Calculations on orthorhombic NbLuN$_{2}$ [Pnma, no. 62] with r2SCAN meta-GGA yield a net magnetic moment of 0.00 μB per formula unit.